We ran HSE06 hybrid DFT on electrons trapped by the film itself in amorphous O0.6Zn0.2Sn0.2 (site average) (remark: this method failed its lab check; a learned potential made the glass; only 1 of 6 sites gave a value) and found that its transition level above valence band (0/-2) is 3.18 eV and its transition level below conduction band (0/-2) is -0.51 eV.
We ran HSE06 hybrid DFT on the Si_Al–Ti_Al complex in wurtzite aluminum nitride (space group P63mc, no. 186) (remark: at or just beyond a band edge in HSE06) and found that its transition level above valence band (-1/-2) is 5.71 eV and its transition level below conduction band (-1/-2) is -0.11 eV.
When a substitutional vanadium impurity at the copper site in Ba1 Cu2 F2 Se2 Sr1 (space group P4mm, no. 99) is calculated with r2SCAN with HSE06 band edges, the transition level above valence band (+2/+1) is 0.63 eV, the transition level below conduction band (+2/+1) is 1.90 eV, the transition level above valence band (+1/0) is 1.57 eV, the transition level below conduction band (+1/0) is 0.96 eV, the transition level above valence band (0/-1) is 1.94 eV and the transition level below conduction band (0/-1) is 0.59 eV.
When a v_Y center in As2 La1 O2 Y1 Zn2 (space group P4mm, no. 99) is calculated with r2SCAN with HSE06 band edges, the transition level above valence band (0/-1) is 0.01 eV, the transition level below conduction band (0/-1) is 1.56 eV, the transition level above valence band (-1/-2) is 0.06 eV, the transition level below conduction band (-1/-2) is 1.51 eV, the transition level above valence band (-2/-3) is 0.13 eV and the transition level below conduction band (-2/-3) is 1.44 eV.
When a La_Hf center in amorphous O0.625Al0.25Hf0.125 (site average) is calculated with r2SCAN meta-GGA (remark: the same calculation in HSE06 failed its lab check; a learned potential made the glass), the transition level above valence band (0/-1) is 0.46 eV.
We ran HSE06 hybrid DFT on a Ga_Sn center in half-Heusler zirconium nickel tin and found that its transition level above valence band (0/-1) is 0.03 eV and its transition level below conduction band (0/-1) is 0.55 eV.
When a v_N center in N2 O1 Sr1 W1 (space group P1, no. 1) (Wyckoff position 1a (0.26, 0.71, 0.74)) is calculated with DD-RSH-CAM (remark: further charges may be stable), the transition level above valence band (+3/+1) is 1.07 eV, the transition level below conduction band (+3/+1) is 0.45 eV, the transition level above valence band (+1/0) is 1.52 eV and the transition level below conduction band (+1/0) is 0.00 eV.
When a N_O center in Na1 O8 Pr1 Se2 (space group P-1, no. 2) (2i site at (0.27, 0.8, 0.98)) is calculated with r2SCAN with HSE06 band edges (remark: further charges may be stable; 4f levels left out), the transition level above valence band (+1/0) is 2.97 eV, the transition level below conduction band (+1/0) is 2.81 eV, the transition level above valence band (0/-1) is 3.71 eV and the transition level below conduction band (0/-1) is 2.07 eV.
When an Al_Be center in As4 Be2 Ge1 Sn1 (space group I-4, no. 82) (crystallographic site 2c, frac. coords. [0, 0.5, 0.25]) is calculated with HSE06 hybrid DFT (remark: further charges may be stable), the transition level above valence band (+1/0) is 1.28 eV and the transition level below conduction band (+1/0) is 0.03 eV.
When C on O's site in MgTeO4 (space group P2/c) (site 4g at 0.28 0.4 0.07) is calculated with r2SCAN with HSE06 band edges, the transition level above valence band (+2/+1) is 0.44 eV, the transition level below conduction band (+2/+1) is 3.17 eV, the transition level above valence band (+1/0) is 2.33 eV, the transition level below conduction band (+1/0) is 1.28 eV, the transition level above valence band (0/-2) is 3.42 eV and the transition level below conduction band (0/-2) is 0.19 eV.
When a v_As center in CuAu-ordered GaAlAs2 (space group P-4m2, no. 115) is calculated with HSE06 hybrid DFT, the transition level above valence band (+3/+1) is 0.21 eV, the transition level below conduction band (+3/+1) is 1.63 eV, the transition level above valence band (+1/0) is 1.12 eV, the transition level below conduction band (+1/0) is 0.72 eV, the transition level above valence band (0/-1) is 1.14 eV and the transition level below conduction band (0/-1) is 0.71 eV.
When a Li_Sr center in Ge1 O6 Sr1 Te1 (space group P312, no. 149) is calculated with r2SCAN with HSE06 band edges (remark: further charges may be stable), the transition level above valence band (0/-1) is 1.54 eV and the transition level below conduction band (0/-1) is 3.59 eV.
When a H_i center in příbramite (copper antimony diselenide) (space group Pnma, no. 62) is calculated with DD-RSH-CAM, the transition level above valence band (+1/-1) is 0.70 eV and the transition level below conduction band (+1/-1) is 0.61 eV.
We ran HSE06 hybrid DFT on an O_i center in Mg3TeO6 (magnesium orthotellurate) (space group R3, no. 146) and found that its transition level above valence band (-1/-2) is 4.39 eV and its transition level below conduction band (-1/-2) is 0.64 eV.
When a K_Ba center in Ba2 C6 Ca1 N6 O6 (space group R-3, no. 148) is calculated with HSE06 hybrid DFT (remark: further charges may be stable), the transition level above valence band (0/-1) is 0.61 eV and the transition level below conduction band (0/-1) is 5.42 eV.
When a Zr_i center in c-zirconium(IV) nitride is calculated with HSE06 hybrid DFT, the transition level above valence band (+4/+2) is 0.95 eV, the transition level below conduction band (+4/+2) is 0.61 eV, the transition level above valence band (+2/+1) is 1.55 eV, the transition level below conduction band (+2/+1) is 0.01 eV, the transition level above valence band (+1/0) is 1.56 eV and the transition level below conduction band (+1/0) is 0.00 eV.
When a Pt_Zn center in double perovskite La2ZnPtO6 is calculated with r2SCAN with HSE06 band edges (remark: further charges may be stable), the transition level above valence band (+2/+1) is 1.80 eV, the transition level below conduction band (+2/+1) is 1.55 eV, the transition level above valence band (+1/0) is 2.12 eV, the transition level below conduction band (+1/0) is 1.22 eV and the transition level above valence band (0/-1) is 2.75 eV.
When Nd on Cd's site in CdZn3Se4 (space group P-4m2) is calculated with HSE06 hybrid DFT (remark: 4f levels left out), the transition level above valence band (+1/0) is 2.09 eV and the transition level below conduction band (+1/0) is 0.02 eV.
When a N_O center in Al1 N1 O2 Zn2 (space group Cmc21, no. 36) is calculated with r2SCAN with HSE06 band edges, the transition level above valence band (+1/0) is 0.69 eV, the transition level below conduction band (+1/0) is 2.62 eV, the transition level above valence band (0/-1) is 1.50 eV and the transition level below conduction band (0/-1) is 1.81 eV.
We ran HSE06 hybrid DFT on a v_Se center in S2 Se1 Zn3 (space group Cc, no. 9) (remark: further charges may be stable) and found that its transition level above valence band (+2/0) is 1.60 eV, its transition level below conduction band (+2/0) is 1.38 eV, its transition level above valence band (0/-2) is 2.67 eV and its transition level below conduction band (0/-2) is 0.31 eV.
We ran HSE06 hybrid DFT on a Ta_W center in scheelite-type barium tungstate (remark: further charges may be stable) and found that its transition level above valence band (+1/-1) is 1.61 eV and its transition level below conduction band (+1/-1) is 4.71 eV.
When a F_Se center in Ag2 Se4 Si1 Zn1 (space group I-4, no. 82) is calculated with r2SCAN with HSE06 band edges, the transition level above valence band (+1/-1) is 1.76 eV and the transition level below conduction band (+1/-1) is 0.21 eV.
We ran HSE06 hybrid DFT on a v_Sn center in Mg1 O3 Sn2 (space group Pnma, no. 62) (crystallographic site 4c, frac. coords. [0.36, 0.25, 0.83]) and found that its transition level above valence band (0/-1) is 0.04 eV, its transition level below conduction band (0/-1) is 1.59 eV, its transition level above valence band (-1/-2) is 0.15 eV and its transition level below conduction band (-1/-2) is 1.47 eV.
We ran DD-RSH-CAM on a N_O center in B2 F2 O3 Sn1 (space group P31m, no. 157) and found that its transition level above valence band (0/-1) is 2.32 eV and its transition level below conduction band (0/-1) is 4.86 eV.